First-principles data

[r2SCAN] rhombohedral V3C2 [R-3c]: mean Bader charge (V) = 1.24 e, mean Bader charge (C) = -1.86 e
[r²SCAN+rVV10] (Zr0.51Si0.35Hf0.14)O2 glass (remark: a learned potential made the glass; this method failed its lab check; its conductivities tend to be low): Allen-Feldman thermal conductivity (100 K) = 0.392 W/(m K), Allen-Feldman thermal conductivity (150 K) = 0.543 W/(m K), Allen-Feldman thermal conductivity (200 K) = 0.651 W/(m K), Allen-Feldman thermal conductivity (250 K) = 0.729 W/(m K), Allen-Feldman thermal conductivity (400 K) = 0.861 W/(m K), Allen-Feldman thermal conductivity (500 K) = 0.904 W/(m K)
[HSE06] monoclinic C7H5CuN4S [P21/c]: calculated least direct gap = 2.56 eV, calculated band gap with spin-orbit coupling = 2.50 eV
[r2SCAN] tetragonal ordered Ba0.5Ca0.5ZrO3 [P4/mmm]: electron effective mass = 0.57 m_e
[EAM (force field)] tetragonal AlTiW2Ta4 [P4/mmm], superlattice with 1/1 periodicity (remark: doubtful: it relaxed to a cell whose proportions differ from the given one's by over 8%): elastic constant C44 = 91.24 GPa, Poisson's ratio (Hill average) = 0.329, longitudinal speed of sound in a polycrystal = 4.310 km/s, transverse speed of sound in a polycrystal = 2.177 km/s, elastic Debye temperature = 280.5 K
[r²SCAN+rVV10] hexagonal ordered MoSe1.5S0.5 [P-6m2]: mean phonon frequency (Mo) = 235 cm-1, mean phonon frequency (Se) = 193 cm-1, mean phonon frequency (S) = 306 cm-1
[r2SCAN] cubic Al16Os7Hf6 [Fm-3m]: electrons per atom (filled shells, Hf 5d) = 3.0, band centre from the Fermi level (filled shells, Hf 5d) = -2.35 eV, electrons per atom (filled shells, Os 5d) = 7.3, band centre from the Fermi level (filled shells, Os 5d) = -2.81 eV, electrons per atom (filled shells, Al 3p) = 2.2, band centre from the Fermi level (filled shells, Al 3p) = -3.98 eV
[r2SCAN] Ta6Nb5Sb [Immm]: field gradient Vzz (Sb) = 1.24 ×10²¹ V/m², field gradient's asymmetry (Sb) = 0.26, quadrupole coupling size (Sb) = 16.3 MHz, highest NQR line (Sb) = 4.81 MHz
[r²SCAN+U] tetragonal MoGdRa2O6 [I4/mmm]: hole mass (in the ab plane) = 3.9 m_e, hole mass (along c) = 12 m_e
[r²SCAN+U] rhombohedral PuK6O6 [R-3]: energy above hull = 0.0 meV/atom, density = 3.92 g/cm³
[WC] hexagonal BiAgSr [P63mc], same cell size and shape as CaAgBi (remark: without LO-TO splitting): highest zone-center phonon = 164 cm-1
[r²SCAN+rVV10] Au2SnS3 [Cmc21]: hole mass (along c) = 0.59 m_e, hole mass (along a) = 0.89 m_e, hole mass (along b) = 1.6 m_e